DFT results

Q: What does r2SCAN+D3(BJ)-ATM give for monoclinic ordered AlSb0.25As0.75 (space group #4)?
A: The cell volume is 355.9 Å³ and the number of atoms in the cell is 16.

Q: What does vdW-DF2 give for tetragonal intermetallic RhIr2 (space group #139)?
A: The cell volume is 94.00 Å³ and the number of formula units Z is 2.